formula & space group & functional & unit cell volume (12 atoms) [Å³] \\
\hline
SnSiO4 & I-4, no. 82 & SevenNet-0 (machine-learned potential) & 228.1 \\